First-principles data

crystal  space group  theory  remark  result
Ni2PtCo  I-4m2  PBEsol+SOC  -  total magnetization per formula unit 3.34 μB
NbSn2CrO6  R3  r2SCAN+rVV10  -  net magnetic moment 0.00 μB/formula unit
defect chalcopyrite HgGa2Te4  I-4  r2SCAN+rVV10  -  magnetic moment 0.00 μB/formula unit
MoNb2Hf  Immm  r2SCAN  -  magnetic moment per formula unit 0.00 μB
W2CaO7  R-3m  PBE  -  net magnetic moment 0.00 μB per formula unit
Mo2MgO4  Fd-3m  r2SCAN+U  -  total magnetic moment 0.00 μB/formula unit
Al2Ni8Si  I4/mmm  r2SCAN  -  net moment 0.00 μB/formula unit
W2NbCr4O14  P4_2nm  r2SCAN+U  -  net moment 0.00 μB/formula unit
CeLiS2  R-3m  r2SCAN  another spin order may be lower  magnetic moment per formula unit 1.0 μB
TaPtZnO6  P4_2nm  r2SCAN  -  magnetic moment 1.00 μB/formula unit
ZnCu2Ni2  R-3m  HSE06  another spin order may be lower  total magnetic moment per formula unit 1.70 μB
manganese phosphorus trisulfide  C2/m  MS2  in its own antiferromagnetic order  total magnetization 0.00 μB per formula unit
Tl2PoSe4  Pmc2_1  r2SCAN+rVV10  -  total spin moment 0.00 μB/formula unit
Pt3LaO6  Cmmm  r2SCAN  the magnetic order is undecided  magnetic moment 0.38 μB/formula unit
Ni4N  Pm-3m  PBEsol  -  total spin moment per formula unit 1.41 μB
CuAu3Cr2  P4/mmm  LDA  not the ground state  total magnetization 7.42 μB per formula unit
Na3TaO4  P2/c  r2SCAN+rVV10  -  total magnetization per formula unit 0.00 μB
Rh2MnZr  P4/mmm  r2SCAN  -  total magnetic moment per formula unit 4.73 μB
FeMn2SbO6  Pc  r2SCAN  the magnetic order is undecided  magnetic moment per formula unit 0.00 μB
TiGaSc2O6  P31m  r2SCAN+U  -  magnetic moment 0.00 μB per formula unit
CuSmAsO  P4/nmm  r2SCAN+rVV10  4f moments left out  magnetic moment 0.00 μB per formula unit
ReV2Sr3O9  C2  r2SCAN  -  net magnetic moment 0.00 μB per formula unit
Na2CdGeS4  I-4  HSEsol  -  net moment 0.00 μB/formula unit
LiScS2O8  P4_2/m  r2SCAN  -  total magnetization per formula unit 0.00 μB